Simulation summary

## yttrium zirconium copper silicide (YZrCu4Si4) (#123)
DFT-r2SCAN results
second-order elastic constant C11: 237 GPa
second-order elastic constant C12: 66.3 GPa
second-order elastic constant C13: 103 GPa
second-order elastic constant C33: 237 GPa
second-order elastic constant C44: 95.8 GPa
second-order elastic constant C66: 74.8 GPa

## Mn5VO12 (C2/m)
r2SCAN+U+rVV10 results
second-order elastic constant C46: 4.9 GPa

## La3RhSn3 (C2/m)
DFT-r2SCAN results
second-order elastic constant C11: 106 GPa
second-order elastic constant C12: 52.8 GPa
second-order elastic constant C13: 36.0 GPa
second-order elastic constant C22: 101 GPa
second-order elastic constant C23: 56.5 GPa
second-order elastic constant C33: 113 GPa

## nickel cobalt oxide (NiCoO3) (#2)
r2SCAN+U results
second-order elastic constant C44: 111 GPa
second-order elastic constant C55: 111 GPa
second-order elastic constant C66: 116 GPa
second-order elastic constant C14: 5.5 GPa
second-order elastic constant C15: 1.5 GPa
second-order elastic constant C16: -7.5 GPa

## silver indium zirconium telluride (AgInZrTe3) (#11)
r2SCAN+rVV10 results
second-order elastic constant C11: 39.9 GPa
second-order elastic constant C12: 20.3 GPa
second-order elastic constant C13: 28.0 GPa
second-order elastic constant C22: 65.8 GPa
second-order elastic constant C23: 21.4 GPa
second-order elastic constant C33: 52.5 GPa

## YAu2Sb (I4/mmm)
DFT-r2SCAN results
second-order elastic constant C11: 120 GPa
second-order elastic constant C12: 78.2 GPa
second-order elastic constant C13: 85.9 GPa
second-order elastic constant C33: 116 GPa
second-order elastic constant C44: 25.1 GPa
second-order elastic constant C66: 28.1 GPa

## GaPO3S (#1)
DFT-r2SCAN results
second-order elastic constant C44: 19.2 GPa
second-order elastic constant C55: 26.6 GPa
second-order elastic constant C66: 22.7 GPa
second-order elastic constant C14: 14.3 GPa
second-order elastic constant C15: -2.3 GPa
second-order elastic constant C16: -2.7 GPa

## Lu2CuO4 (I4/mmm)
DFT-r2SCAN results
second-order elastic constant C11: 343 GPa
second-order elastic constant C12: 199 GPa
second-order elastic constant C13: 55.8 GPa
second-order elastic constant C33: 288 GPa
second-order elastic constant C44: 19.8 GPa
second-order elastic constant C66: 168 GPa

## AgSc(CO3)2 (#15)
DFT-r2SCAN results
second-order elastic constant C44: 0.6 GPa
second-order elastic constant C55: 55.1 GPa
second-order elastic constant C66: 69.8 GPa
second-order elastic constant C15: 11.2 GPa
second-order elastic constant C25: 0.4 GPa
second-order elastic constant C35: 44.9 GPa

## CsFe2P5O16 (#7)
r2SCAN+U results
second-order elastic constant C44: 31.9 GPa
second-order elastic constant C55: 31.4 GPa
second-order elastic constant C66: 38.0 GPa
second-order elastic constant C15: -3.3 GPa
second-order elastic constant C25: -12.0 GPa
second-order elastic constant C35: -13.4 GPa

## silver cobalt fluoride (AgCoF4) (#65)
r2SCAN+U results
remark: elastically unstable
second-order elastic constant C11: 95.3 GPa
second-order elastic constant C12: 33.6 GPa
second-order elastic constant C13: 46.0 GPa
second-order elastic constant C22: 138 GPa
second-order elastic constant C23: 67.4 GPa
second-order elastic constant C33: 135 GPa

## beta-K2Hg3Ge2S8
r2SCAN+rVV10 results
second-order elastic constant C46: 0.1 GPa

## RuPSe (#14)
DFT-r2SCAN results
second-order elastic constant C11: 323 GPa
second-order elastic constant C12: 76.5 GPa
second-order elastic constant C13: 73.2 GPa
second-order elastic constant C22: 392 GPa
second-order elastic constant C23: 66.8 GPa
second-order elastic constant C33: 339 GPa

## hafnium antimonide (Hf5Sb9) (#85)
DFT-r2SCAN results
second-order elastic constant C11: 167 GPa
second-order elastic constant C12: 39.4 GPa
second-order elastic constant C13: 57.4 GPa
second-order elastic constant C33: 195 GPa
second-order elastic constant C44: 41.9 GPa
second-order elastic constant C66: 51.1 GPa

## YAgSe2 (P212121)
DFT-r2SCAN results
second-order elastic constant C44: 28.7 GPa
second-order elastic constant C55: 27.7 GPa
second-order elastic constant C66: 22.7 GPa

## RbNdTe2 (R-3m)
r2SCAN+rVV10 results
second-order elastic constant C11: 56.8 GPa
second-order elastic constant C12: 15.5 GPa
second-order elastic constant C13: 19.6 GPa
second-order elastic constant C33: 47.4 GPa
second-order elastic constant C44: 21.5 GPa
second-order elastic constant C14: 9.6 GPa

## Nb (Fd-3m)
DFT-r2SCAN results
second-order elastic constant C11: 249 GPa
second-order elastic constant C12: 139 GPa
second-order elastic constant C44: 43.5 GPa

## intermetallic Y2Rh3Cu (#166)
DFT-r2SCAN results
second-order elastic constant C11: 229 GPa
second-order elastic constant C12: 111 GPa
second-order elastic constant C13: 104 GPa
second-order elastic constant C33: 239 GPa
second-order elastic constant C44: 37.9 GPa
second-order elastic constant C14: 10.5 GPa

## strontium palladium phosphide (SrPd4P2) (#136)
DFT-r2SCAN results
second-order elastic constant C11: 157 GPa
second-order elastic constant C12: 94.2 GPa
second-order elastic constant C13: 108 GPa
second-order elastic constant C33: 182 GPa
second-order elastic constant C44: 65.2 GPa
second-order elastic constant C66: 34.7 GPa

## sodium gallium phosphide (Na3GaP2) (#72)
DFT-r2SCAN results
second-order elastic constant C11: 30.2 GPa
second-order elastic constant C12: 24.7 GPa
second-order elastic constant C13: 14.8 GPa
second-order elastic constant C22: 52.3 GPa
second-order elastic constant C23: 25.3 GPa
second-order elastic constant C33: 47.6 GPa

## CuAlSeS (#24)
DFT-r2SCAN results
second-order elastic constant C44: 46.2 GPa
second-order elastic constant C55: 48.0 GPa
second-order elastic constant C66: 47.6 GPa

## intermetallic HfZr5Al2 (#55)
DFT-r2SCAN results
second-order elastic constant C44: 80.3 GPa
second-order elastic constant C55: 80.3 GPa
second-order elastic constant C66: 39.9 GPa

## Y6Sb5S (#12)
r2SCAN+rVV10 results
second-order elastic constant C44: 58.2 GPa
second-order elastic constant C55: 59.3 GPa
second-order elastic constant C66: 44.7 GPa
second-order elastic constant C15: -19.8 GPa
second-order elastic constant C25: 19.4 GPa
second-order elastic constant C35: 0.4 GPa

## barium gold antimonide (BaAuSb3) (#11)
r2SCAN+rVV10 results
second-order elastic constant C44: 19.2 GPa
second-order elastic constant C55: 29.7 GPa
second-order elastic constant C66: 17.6 GPa
second-order elastic constant C15: 6.2 GPa
second-order elastic constant C25: 11.5 GPa
second-order elastic constant C35: -1.6 GPa

## intermetallic FeIr5 (#8)
DFT-r2SCAN results
second-order elastic constant C11: 556 GPa
second-order elastic constant C12: 198 GPa
second-order elastic constant C13: 257 GPa
second-order elastic constant C22: 592 GPa
second-order elastic constant C23: 204 GPa
second-order elastic constant C33: 497 GPa

## Sr3NiZn3 (C2/m)
DFT-r2SCAN results
second-order elastic constant C46: 1.2 GPa

## iron silicide (Fe10Si) (#12)
DFT-r2SCAN results
second-order elastic constant C11: 337 GPa
second-order elastic constant C12: 110 GPa
second-order elastic constant C13: 93.8 GPa
second-order elastic constant C22: 327 GPa
second-order elastic constant C23: 110 GPa
second-order elastic constant C33: 356 GPa

## C8H10N2OS (#2)
r2SCAN+rVV10 results
second-order elastic constant C24: -2.0 GPa
second-order elastic constant C25: 3.6 GPa
second-order elastic constant C26: 0.0 GPa
second-order elastic constant C34: -4.4 GPa
second-order elastic constant C35: 6.9 GPa
second-order elastic constant C36: -3.8 GPa

## copper tin sulfide (Cu2SnS2) (#6)
DFT-r2SCAN results
second-order elastic constant C46: -3.2 GPa

## LaIrGe2 (Cmcm)
DFT-r2SCAN results
second-order elastic constant C44: 47.2 GPa
second-order elastic constant C55: 29.8 GPa
second-order elastic constant C66: 47.3 GPa

## cobalt palladium selenide (CoPdSe4) (#10)
r2SCAN+rVV10 results
second-order elastic constant C46: -6.0 GPa

## intermetallic YNiAl (#62)
DFT-r2SCAN results
second-order elastic constant C44: 68.9 GPa
second-order elastic constant C55: 23.7 GPa
second-order elastic constant C66: 40.6 GPa